r²SCAN predicts that IrMgBa₃O₆ in #167 has a phonon band centre of 274 cm⁻¹, a Debye temperature θD from the average phonon frequency of 525 K, a widest phononic band gap of 14 cm⁻¹, an E_ZPE of 50.9 meV atom⁻¹ and a mass-specific isochoric heat capacity at 298 K of 0.319 J/g·K. r²SCAN gives Al₇Au₃Ca in #167 a centroid of the Ca-projected phonon DOS of 176 cm⁻¹, a centroid of the Au-projected phonon DOS of 99 cm⁻¹ and a centroid of the Al-projected phonon DOS of 243 cm⁻¹. r2SCAN+U predicts that Fe₂CaO₄ in #63 has a centroid of the Ca-projected phonon DOS of 242 cm⁻¹, a centroid of the Fe-projected phonon DOS of 236 cm⁻¹ and a centroid of the O-projected phonon DOS of 411 cm⁻¹. r²SCAN gives Zn₃As₂O₈ in #14 a centroid of the Zn-projected phonon DOS of 177 cm⁻¹, a centroid of the As-projected phonon DOS of 331 cm⁻¹ and a centroid of the O-projected phonon DOS of 466 cm⁻¹. r²SCAN predicts that GaCoHf in #189 has a centroid of the Hf-projected phonon DOS of 117 cm⁻¹, a centroid of the Co-projected phonon DOS of 198 cm⁻¹ and a centroid of the Ga-projected phonon DOS of 179 cm⁻¹. r2SCAN+U predicts that CoNiMg₁₄O₁₆ in #47 has a centroid of the Mg-projected phonon DOS of 349 cm⁻¹, a centroid of the Ni-projected phonon DOS of 233 cm⁻¹, a centroid of the Co-projected phonon DOS of 227 cm⁻¹ and a centroid of the O-projected phonon DOS of 446 cm⁻¹. r2SCAN+rVV10 gives stannite ZnCu₂GeTe₄ a centroid of the Cu-projected phonon DOS of 135 cm⁻¹, a centroid of the Zn-projected phonon DOS of 134 cm⁻¹, a centroid of the Ge-projected phonon DOS of 175 cm⁻¹ and a centroid of the Te-projected phonon DOS of 118 cm⁻¹. r²SCAN gives gittinsite (ZrCaSi₂O₇) a centroid of the Ca-projected phonon DOS of 215 cm⁻¹, a centroid of the Zr-projected phonon DOS of 233 cm⁻¹, a centroid of the Si-projected phonon DOS of 589 cm⁻¹ and a centroid of the O-projected phonon DOS of 492 cm⁻¹.